First-principles data

We ran r2SCAN meta-GGA on Sc2AuGe (space group P21/m, monoclinic) and found that its n(Sc 3d) per atom summed over filled states is 1.8, its occupied Sc 3d band center relative to the Fermi level is -2.19 eV, its n(Au 5d) per atom summed over filled states is 9.5, its occupied Au 5d band center relative to the Fermi level is -5.53 eV, its n(Ge 4s) per atom summed over filled states is 1.5 and its occupied Ge 4s band center relative to the Fermi level is -8.82 eV.
We ran r2SCAN meta-GGA on LaPdZn2In (space group Imm2) and found that its n(Zn 3d) per atom summed over filled states is 10, its occupied Zn 3d band center relative to the Fermi level is -7.34 eV, its n(In 5s) per atom summed over filled states is 1.4, its occupied In 5s band center relative to the Fermi level is -5.75 eV, its n(In 5p) per atom summed over filled states is 2.7 and its occupied In 5p band center relative to the Fermi level is -2.67 eV.
When KBS4O12Cl4 (space group Cc) is calculated with r2SCAN meta-GGA, the n(K 3p) per atom summed over filled states is 6.0, the potassium 3p band centre (filled states only, valence band top at zero) is -10.22 eV, the n(B 2p) per atom summed over filled states is 1.1, the boron 2p band centre (filled states only, valence band top at zero) is -7.66 eV, the n(S 3p) per atom summed over filled states is 1.4 and the sulfur 3p band centre (filled states only, valence band top at zero) is -5.95 eV.
We ran r2SCAN meta-GGA on Ti2V4In3C3 (space group C2/c, monoclinic) and found that its n(In 5p) per atom summed over filled states is 2.3, its occupied In 5p band center relative to the Fermi level is -3.46 eV, its n(C 2p) per atom summed over filled states is 3.3 and its occupied C 2p band center relative to the Fermi level is -4.32 eV.
We ran r2SCAN meta-GGA on NiIr3 (space group P-6m2, hexagonal) and found that its n(Ni 3d) per atom summed over filled states is 8.7, its occupied Ni 3d band center relative to the Fermi level is -2.21 eV, its n(Ir 5d) per atom summed over filled states is 7.9 and its occupied Ir 5d band center relative to the Fermi level is -4.03 eV.